SnNaKS2 (C2/m) by r²SCAN+rVV10 => formation energy relative to the convex hull 59 meV/atom, cohesion energy 3.36 eV/atom, crystallographic density Dx 2.94 g/cm³, E_form (SOC) -1.025 eV/atom
PuLiRb2Br6 (P21/c) by r²SCAN+U => total magnetic moment per atom 0.50 μB/atom
CdCuAgSiSe4 (I-4) by DFT (r2SCAN) => electron effective mass 0.12 m₀
BaSbI (Cmcm) by r²SCAN+rVV10 => V/N 40.7 Å^3/atom
rutile MgF2 (P42/mnm), O(F) by r²SCAN with HSE06 band edges => emission linewidth at 300 K for hole capture by the -1 charge state 0.86 eV
C18H18Br2N2 (P21/c), S(N) by r²SCAN+rVV10 with HSE06 band edges (remark: Its formation energy is below zero at every Fermi level, so either the crystal takes up this defect in bulk, or a competing phase that would limit it isn't listed) => (+/0) defect level above the top of the valence band 1.37 eV, (+/0) defect level below the bottom of the conduction band 2.78 eV, (0/-) defect level above the top of the valence band 3.95 eV, (0/-) defect level below the bottom of the conduction band 0.21 eV
Cr3Sr8N8 (C2/m) by DFT (r2SCAN) => separation of the two highest valence bands in the VBM spin channel 0.02 eV
RhPdGe (F-43m) by DFT (r2SCAN) => reflectance dip wavelength 410 nm, reflectance at the local minimum of the reflection spectrum 40 %
LiLaBi2 (P4/nmm) by DFT (r2SCAN) => incompressibility 43 GPa
FrAgPaSe3 (Cmcm) by r²SCAN+rVV10 => electron effective mass me* along the a direction 3.2 m₀, electron effective mass along the c axis 16 m₀, electron mass parallel to the b-axis 36 m₀
SnAuYSeS2 (Cmcm) by r²SCAN+rVV10 => calculated smallest direct gap 1.10 eV, calculated band gap in the presence of spin-orbit coupling 0.58 eV
CuAg (P21/m), ε_[001] = -0.75%, uniaxial by TM => calculated Eg 0.00 eV